Calculated properties

Within DFT-PBEsol, Ce3GaN (space group Pm-3m) is found to have a lowest q = 0 optical phonon frequency ν_opt (minus sign if imaginary) of 82.77 cm⁻¹.
RuGe2 (space group C2/m, monoclinic) (at 20 GPa) was studied in PET-OMAD-S (machine-learned potential), where its lowest q = 0 optical phonon frequency ν_opt (minus sign if imaginary) equals 140.9 cm⁻¹.
Within DFT-PBEsol, MgHgZn2Se4 (space group P-4m2, tetragonal) is found to have a lowest q = 0 optical phonon frequency ν_opt (minus sign if imaginary) of 28.80 cm⁻¹.
Within DFT-PBEsol, Ti3C2V (space group P63/mmc) is found to have a lowest q = 0 optical phonon frequency ν_opt (minus sign if imaginary) of 40.09 cm⁻¹.
Within DFT-PBEsol, ZrTiPbO2 (space group Cmcm, orthorhombic) is found to have a lowest q = 0 optical phonon frequency ν_opt (minus sign if imaginary) of 72.62 cm⁻¹.
Within DFT-PBEsol, Ru2PtAl3 (space group Cmmm) is found to have a lowest q = 0 optical phonon frequency ν_opt (minus sign if imaginary) of 111.4 cm⁻¹, an electron-phonon coupling strength λ of 0.106 and an electron mean free path at 300 K of 37.70 nm.
Cs2PdF3Cl (space group Amm2, orthorhombic) was studied in DFT-PBEsol, where its lowest q = 0 optical phonon frequency ν_opt (minus sign if imaginary) equals 50.88 cm⁻¹.
Ba2LaRuO6 (space group R-3, rhombohedral) was studied in DFT (r2SCAN) (remark: not the ground state), where its lowest q = 0 optical phonon frequency ν_opt (minus sign if imaginary) equals 37.32 cm⁻¹.